Calculated properties

SrHfO$_{3}$ (strontium hafnium oxide) [R$\bar{3}$, no. 148]; r2SCAN; unit cell volume (hexagonal axes, 30 atoms): 443.8 Å³; volume per atom: 14.79 Å³
PbSe (lead(II) selenide) [I4$_{1}$/amd, no. 141]; r²SCAN+rVV10; unit cell volume: 1388 Å³; number of atoms in the cell: 48
Mg$_{2}$Lu$_{3}$In [P$\bar{3}$m1, no. 164]; HSE06; unit cell volume: 153.3 Å³; number of atoms in the cell: 6
CaI$_{2}$ (calcium diiodide) [P$\bar{3}$m1, no. 164]; HSE06+D3; unit cell volume (Z = 1): 114.3 Å³
Ti2MoAu2 [I4/mmm]; r2SCAN; unit cell volume (10 atoms): 164.4 Å³
Sc$_{2}$AgSn [Fm$\bar{3}$m, no. 225]; TPSS; unit cell volume: 335.3 Å³; number of atoms in the cell: 16
TmSm$_{2}$Fe$_{2}$Si$_{3}$ [Cmcm, no. 63]; PBE; unit cell volume (Z = 4): 604.8 Å³
AlH2Br [C2/m]; PET-OMAD-S+D3(BJ) (machine-learned potential) (remark: doubtful: it relaxed to a cell whose proportions differ from the given one's by over 8%); unit cell volume: 289.6 Å³; number of atoms in the cell: 16; volume per atom: 18.10 Å³